First-principles data

VCr2F6 (C2) by PBE+U → total magnetic moment per atom 0.6 μ_B/atom
FeCoSrO4 (Cc) by r2SCAN+U → total magnetic moment per atom 0.1 μ_B/atom
GaCa2Si3 (P3m1) by r2SCAN meta-GGA → total magnetic moment per atom 0.0 μ_B/atom
AgBaP7 (P-1) by r2SCAN meta-GGA → total magnetic moment per atom 0.0 μ_B/atom
Ta3WS8 (P63/mmc) by r2SCAN meta-GGA → total magnetic moment per atom 0.0 μ_B/atom
cubic perovskite rubidium lead trichloride (Pm-3m) by HSE06 hybrid DFT → total magnetic moment per atom 0.0 μ_B/atom
MnAg10O2 (R-3m) by r2SCAN meta-GGA → total magnetic moment per atom 0.0 μ_B/atom
Na2BH6N (Pmma) by r2SCAN meta-GGA → total magnetic moment per atom 0.0 μ_B/atom
Na2Fe2MoO5 (P21) by r2SCAN+U → total magnetic moment per atom 0.0 μ_B/atom
milotaite (PdSbSe) by r2SCAN+rVV10 → total magnetic moment per atom 0.0 μ_B/atom
Mg8Zr2As3Se7 (P-6m2) by DFT-LDA (remark: the magnetic order is undecided) → total magnetic moment per atom 0.0 μ_B/atom
Ti2CN (Fd-3m) by GGA-PBE → total magnetic moment per atom 0.0 μ_B/atom
Pd4Se (P-42_1c) by r2SCAN meta-GGA → total magnetic moment per atom 0.0 μ_B/atom
AcBaCsCl6 (P-6) by GGA-PBE → total magnetic moment per atom 0.0 μ_B/atom
dilithium telluride (Li2Te) (F-43m) by HSE06 hybrid DFT → total magnetic moment per atom 0.0 μ_B/atom
NH4CuCl2 (I-4) by r2SCAN+D4 → total magnetic moment per atom 0.0 μ_B/atom